{"formula": "orthorhombic BiVO4 (010) with a tetragonal NbP (001) overlayer", "xc": "r2SCAN+rVV10 with HSE06 band edges", "remark": "this method failed a lab check: a barrier's change between two metals on one substrate", "hole Schottky barrier [eV]": 2.91}
{"formula": "a-ZrO2 with a crystalline Ag3Cu metal gate, with 4.5 O/nm² at the interface", "xc": "r2SCAN with HSE06 band edges", "remark": "a learned potential made the glass; doubtful", "hole Schottky barrier [eV]": 2.04}
{"formula": "a-HfO2 with a largely disordered Sr3Ti metal gate", "xc": "r2SCAN with HSE06 band edges", "remark": "a learned potential made the glass; doubtful", "hole Schottky barrier [eV]": 4.627}
{"formula": "crystalline CuMo on amorphous HfSiO4 with 2 O/nm² between them", "xc": "r2SCAN with HSE06 band edges", "remark": "a learned potential made the glass; doubtful", "hole Schottky barrier [eV]": 3.957}
{"formula": "a-HfO2 with a Cr metal gate", "xc": "r2SCAN with HSE06 band edges", "remark": "a learned potential made the glass; doubtful", "hole Schottky barrier [eV]": 3.992}
{"formula": "a-Al0.6Hf0.4O1.7 gate dielectric on 4H-SiC", "xc": "r2SCAN with hybrid band edges", "remark": "a learned potential made the glass", "valence band offset (barrier for holes) [eV]": 2.729}
{"formula": "a-AlLaO3 gate dielectric on GaN", "xc": "r2SCAN with hybrid band edges", "remark": "a learned potential made the glass", "valence band offset (barrier for holes) [eV]": 0.904}
{"formula": "a-Al2O3 with a largely disordered Mg3Nb metal gate, with 4.5 O/nm² at the interface", "xc": "r2SCAN with HSE06 band edges", "remark": "a learned potential made the glass; doubtful", "hole Schottky barrier [eV]": 5.233}
{"formula": "crystalline Au3Ta on amorphous ZrO2 with 2 O/nm² between them", "xc": "r2SCAN with HSE06 band edges", "remark": "a learned potential made the glass; doubtful", "hole Schottky barrier [eV]": 3.401}
{"formula": "a-Nb0.7Ti0.3O2.35 gate dielectric on 4H-SiC", "xc": "r2SCAN with hybrid band edges", "remark": "a learned potential made the glass", "valence band offset (barrier for holes) [eV]": 2.382}
{"formula": "1L-Bi2Se3 contacted by HfTe2", "xc": "r2SCAN+rVV10 with HSE06 band edges", "remark": "this method failed a lab check: a barrier's change between two contacts, against spectra", "hole Schottky barrier [eV]": 1.371}
{"formula": "cubic La2Hf2O7 (110) with a cubic LaZn (110) overlayer", "xc": "r2SCAN+rVV10 with HSE06 band edges", "remark": "this method failed a lab check: a barrier's change between two metals on one substrate", "hole Schottky barrier [eV]": 4.54}
{"formula": "a-Al2O3 with a crystalline Ta3MoN4 metal gate, with 2 O/nm² at the interface", "xc": "r2SCAN with HSE06 band edges", "remark": "a learned potential made the glass; doubtful", "hole Schottky barrier [eV]": 2.788}
{"formula": "amorphous Al0.9Ba0.1O1.05N0.26 on 4H-SiC", "xc": "r2SCAN with hybrid band edges", "remark": "a learned potential made the glass", "valence band offset (barrier for holes) [eV]": 1.564}
{"formula": "interface between Cu and In2AsP (001)", "xc": "r2SCAN with HSE06 band edges", "remark": "this method failed a lab check: a barrier's change between two contacts on one III–V crystal; this method failed a lab check: a barrier's change between two nitrides or other such compounds on Si or Ge", "hole Schottky barrier [eV]": 0.70}
{"formula": "a-HfO2 with a TiZr metal gate", "xc": "r2SCAN with HSE06 band edges", "remark": "a learned potential made the glass; doubtful", "hole Schottky barrier [eV]": 4.302}
{"formula": "a-ZrO2 with a crystalline IrPt metal gate, with 7 O/nm² at the interface", "xc": "r2SCAN with HSE06 band edges", "remark": "a learned potential made the glass; doubtful", "hole Schottky barrier [eV]": 1.68}
{"formula": "a-Al2O3 with a crystalline Ti3WN4 metal gate", "xc": "r2SCAN with HSE06 band edges", "remark": "a learned potential made the glass; doubtful", "hole Schottky barrier [eV]": 4.944}
{"formula": "a-Al2O3 with a crystalline HfTa metal gate, with 4.5 O/nm² at the interface", "xc": "r2SCAN with HSE06 band edges", "remark": "a learned potential made the glass; doubtful", "hole Schottky barrier [eV]": 4.909}
{"formula": "a-HfSiO4 with a V3Pt metal gate", "xc": "r2SCAN with HSE06 band edges", "remark": "a learned potential made the glass; doubtful", "hole Schottky barrier [eV]": 4.463}
{"formula": "Tl3Lu on amorphous HfSiO4", "xc": "r2SCAN with HSE06 band edges", "remark": "a learned potential made the glass; doubtful", "hole Schottky barrier [eV]": 4.98}
{"formula": "a-HfO2 with a crystalline NbW metal gate, with 2 O/nm² at the interface", "xc": "r2SCAN with HSE06 band edges", "remark": "a learned potential made the glass; doubtful", "hole Schottky barrier [eV]": 3.861}
{"formula": "Sr3Nb on amorphous ZrO2", "xc": "r2SCAN with HSE06 band edges", "remark": "a learned potential made the glass; doubtful", "hole Schottky barrier [eV]": 4.36}
{"formula": "a-ZrO2 with a crystalline Nb3W metal gate, with 2 O/nm² at the interface", "xc": "r2SCAN with HSE06 band edges", "remark": "a learned potential made the glass; doubtful", "hole Schottky barrier [eV]": 4.045}